Q: What does RPBE give for fluorite-type LaH2 in Fm-3m?
A: The volume of the unit cell is 185.8 Å³ and the number of formula units Z is 4.